[HSE06+D3] At in Cmce, free-standing 2D crystal, 4 layers thick: surface electron affinity (EA) = 4.68 eV